{"formula": "Mo₂WTaP₄", "sg": "No. 42", "xc": "MS0", "cell volume [Å³]": 468.3, "number of formula units Z": 4}
{"formula": "SrRb₂B₃CN₂", "sg": "No. 5", "xc": "r2SCAN+rVV10", "cell volume (18 atoms) [Å³]": 469.3}
{"formula": "Nb₂SiCAs₂", "sg": "No. 115", "xc": "r2SCAN", "cell volume (Z = 1) [Å³]": 87.24}
{"formula": "Zr8CoNiGa2", "sg": "P422", "xc": "HSE06", "cell volume [Å³]": 232.6, "number of atoms in the cell": 12}
{"formula": "Zn₄Li₄As₃P", "sg": "No. 8", "xc": "MACE-MPA-0+D3(BJ) (machine-learned potential)", "cell volume [Å³]": 381.3, "number of formula units Z": 2}
{"formula": "Ba2CaP2", "sg": "Cmc21", "xc": "HSE06", "cell volume [Å³]": 675.0, "number of formula units Z": 4, "volume per atom [Å³]": 33.75}
{"formula": "Ba3CaNb2O9", "sg": "P-3m1", "xc": "r2SCANh", "cell volume (Z = 1) [Å³]": 219.8, "volume per atom [Å³]": 14.65}
{"formula": "PdNiPt₂Zr₄", "sg": "No. 6", "xc": "PBEsol", "cell volume (8 atoms) [Å³]": 144.5}
{"formula": "MgCu₂SiTe₄", "sg": "No. 82", "xc": "HSE06", "cell volume (16 atoms) [Å³]": 450.1, "volume per atom [Å³]": 28.13}
{"formula": "RuYSi", "sg": "No. 62", "xc": "r2SCAN", "cell volume [Å³]": 214.2, "number of formula units Z": 4}
{"formula": "Pb₆PAs₃", "sg": "No. 166", "xc": "PBEsol", "cell volume (hexagonal axes) [Å³]": 965.7, "number of formula units Z": 3}
{"formula": "Fe3NiB2", "sg": "Fmm2", "xc": "PBEsol", "cell volume [Å³]": 207.8, "number of atoms in the cell": 24}